Computed values

A Sc self-interstitial in Sc2In4O9 (P-3c1) was studied in r2SCAN with HSE06 band edges (remark: further charges may be stable), where its transition level above valence band (+3/+2) equals 3.24 eV and its transition level below conduction band (+3/+2) equals 0.77 eV.
Ba3VS5 (Pnma) was studied in DFT-HSE06, where its electronic permittivity equals 5.45, its refractive index equals 2.33, its birefringence equals 0.045, its reflectance below the gap equals 0.160 and its electronic polarisability equals 35.2 Å³ per formula unit.
Within r2SCAN+U and HSE06, Co2O(PO4) (C2/c) is found to have a static dielectric constant of 15.3.
the (110) Ti4AlSb surface (C2/m) (13.6 Å slab) was studied in DFT-HSE06, where its density of states within about 0.2 eV of the Fermi level equals 0.684 states/eV per atom.
Within DFT-r2SCAN, YMg5Rh6 (Cmmm) is found to have a shear modulus of 60.6 GPa, a Young's modulus of 156 GPa, a Poisson ratio of 0.29, a density of 7.34 g/cm³, a hydrostatic bulk modulus of 124 GPa and a universal anisotropy index of 0.10.
Within DFT-r2SCAN, Mg2NbPd3 (P4/mmm) (biaxial ε_∥ = +1%, (100) plane) is found to have a density of states within about 0.2 eV of the Fermi level of 0.396 states/eV per atom, an energy relative to the unstrained cell of 2.495 meV/atom and a mean in-plane stress, positive in tension of 2.373 GPa.
Within DFT-r2SCAN, ScInGe (Cmcm) is found to have a permittivity at 633 nm (ε1) of 2.5 and a permittivity at 633 nm (ε2) of 25.
Within r2SCAN+rVV10, Na2Ca3Br8 (C2/m) is found to have a mean phonon frequency (Na) of 142 cm-1, a mean phonon frequency (Ca) of 180 cm-1 and a mean phonon frequency (Br) of 91 cm-1.
Within DFT-r2SCAN, the (11-20) surface of HfRh4Al3 (R-3m) (ending in HfRh4Al3 over HfRh4Al3) is found to have a surface energy of 1.81 J/m2.
Within r2SCAN and r2SCAN+rVV10, LaTaS4 (I41/amd) (remark: has imaginary modes) is found to have an electronic permittivity of 5.74, a refractive index of 2.40, a birefringence of 0.250, a reflectance below the gap of 0.169, an electronic polarisability of 24.6 Å³ per formula unit and a highest polar longitudinal frequency of 472 cm-1.
Within r2SCAN+rVV10 with HSE06 band edges, R-3 Ba2BiSbO6(11-20) with a P41212 SiO2(100) overlayer is found to have a valence offset (film less substrate) of -2.84 eV and a conduction offset (film less substrate) of 2.01 eV.
the (001) Pb3GeO8 surface (Immm) (a different cut) was studied in DFT-r2SCAN, where its surface energy equals 1.10 J/m2.
SrPt2Bi2 (P21/m) was studied in DFT-HSE06, where its calculated band gap with spin-orbit coupling equals 0.00 eV. Measurements on SrPt2Bi2 (CaBe2Ge2 type, P4/nmm) find a band gap of 0 eV (a metal, no gap).
Within DFT-HSE06, HfFe2Pd9 (P4/mmm) is found to have a calculated band gap of 0.00 eV.
Sr3Ir2O7 (I4/mmm) was studied in DFT-r2SCAN, where its absorption of a small sphere in water (400 to 700 nm) equals 5.1 μm²/μm³ and its absorption of a small sphere in water (700 to 1350 nm) equals 18 μm²/μm³.
Within DFT-r2SCAN, Y2PdGa7 (P4mm) is found to have a nearest neighbours (Ga–Ga) of 2.40 Å, a nearest neighbours (Pd–Ga) of 2.41 Å and a nearest neighbours (Y–Ga) of 3.13 Å.
C4H4TlI3N2 (P-1) (at 2 GPa) was studied in r2SCAN+D3(BJ), where its volume equals 17.8 Å³/atom.
Within DFT-r2SCAN, Bi4V2O11 (P1) is found to have a nearest neighbours (V–O) of 1.62 Å and a nearest neighbours (Bi–O) of 2.16 Å.
Within DFT-r2SCAN, WCrSi4 (P4/mmm) is found to have a mean Bader basin volume (W) of 14.8 Å³, a mean Bader basin volume (Cr) of 10.4 Å³ and a mean Bader basin volume (Si) of 12.6 Å³.
Interstitial F in Cs2ZrF6 (P-3m1) was studied in r2SCAN with HSE06 band edges, where its emission width at 300 K (electron capture at charge 0) equals 0.98 eV.
Within r2SCAN+rVV10, Na2Ag2NpTe4 (C2/m) is found to have a calculated least direct gap of 0.34 eV and a calculated band gap with spin-orbit coupling of 0.22 eV.
Within MACE-MPA-0 (machine-learned potential), La2CdZnAs2O2 (P-4m2) is found to have a formation energy of -1.90 eV/atom.
Within r2SCAN+rVV10, O substituting for S (site 2 of 3) in Cr5S8 (C2/m) (1 in 16) (remark: not the ground state) is found to have a density of states within about 0.4 eV of the Fermi level of 0.335 states/eV per atom, a spin polarisation near the Fermi level of 95.03 %, a net spin moment of the cell of 28 μB and a largest spin moment on one atom of 2.946 μB.
ZnAu2O4 (I41/a) was studied in r2SCAN + SOC, where its undoped Seebeck coefficient (900 K) equals 622 μV/K.
Within DFT-r2SCAN, FeAsO (P21/c) is found to have a bulk modulus of 100 GPa.
Sc3Ir3SiP2 (P-62m) was studied in revTPSS, where its calculated band gap equals 0.00 eV.
Within DFT-r2SCAN, MnNi15Al4 (P4/mmm) is found to have a shear modulus of 101 GPa and a Young's modulus of 258 GPa.
Within r2SCAN+rVV10 with HSE06 band edges, substitutional F on the S site in bulk Janus 2H-MoSeS is found to have a zero phonon line (electron capture at charge +1) of 0.71 eV, a relaxation energy (electron capture at charge +1) of 0.25 eV, a mean phonon energy (electron capture at charge +1) of 21 meV, a lower bound on the Huang Rhys factor (electron capture at charge +1) of 11.9, a classical barrier to nonradiative capture (electron capture at charge +1) of 0.22 eV and an emission peak if radiative (electron capture at charge +1) of 0.46 eV.
Within DFT-r2SCAN, La2IrPt3Sb4 (P-4m2) is found to have a density of 11.2 g/cm³.
Within r2SCAN+rVV10 with HSE06 band edges, substitutional F on the Te site in KNaTe (Pnma) is found to have a transition level above valence band (+1/0) of 2.04 eV and a transition level below conduction band (+1/0) of 0.85 eV.
Within DFT-r2SCAN, the (130) surface of Rb2ThMo3O12 (C2/c) is found to have a surface energy of 0.30 J/m2.
Pm-3m BaSnO3(110) covered by F-43m ScNiSb(110) was studied in r2SCAN+rVV10, where its work of separation equals 2.48 J/m², its shortest distance across equals 2.06 Å and its interface dipole equals -0.0146 eV.